Computed values

r2SCAN+rVV10 run on Yb3Si5 (10-10) [P-62m] on an InSiTe3 (0001) [P-31m] substrate finished: shortest distance across = 3.04 Å, interface dipole = -1.25 eV
MACE-MPA-0 (machine-learned potential) run on GeSe (P63/mmc), +1.2% biaxial strain in the (10-10) plane finished: energy relative to the unstrained cell = 2.282 meV/atom, mean in-plane stress, positive in tension = 1.297 GPa
r2SCAN + SOC run on tetragonal Li2ZnHfO4 (#119) finished: valence spin splitting = 5 meV, conduction spin splitting = 0.00 meV
r2SCAN shifted to the HSE06 gap run on triclinic Ag5Au3S4 (#1) finished: refractive index at long wavelengths = 2.97, electronic permittivity = 8.82, refractive index at 589 nm = 3.62, birefringence at long wavelengths = 0.219, birefringence at 589 nm = 0.517, onset of direct absorption at 1 per μm = 1.83 eV
r2SCAN run on hexagonal V4SnC2Sb (#187) finished: permittivity at 633 nm (ε1) = -1.5, permittivity at 633 nm (ε2) = 17
HSE06 run on orthorhombic La2AgAlSe5 (#36) finished: calculated band gap = 1.9 eV
HSE06 + SOC run on orthorhombic ZnPt3O6 (#65), hole-type charge carriers finished: Seebeck coefficient at 300 K (doping 1e+18 per cm³) = 680 μV/K, Seebeck coefficient at 300 K (doping 1e+19 per cm³) = 482 μV/K, Seebeck coefficient at 300 K (doping 1e+20 per cm³) = 282 μV/K, Seebeck coefficient at 300 K (doping 1e+21 per cm³) = 66 μV/K
r2SCAN run on tetragonal AgHg2AlS4 (#121), self-localized hole (remark: no self-trapped carrier was found) finished: trapping energy = 0.00 eV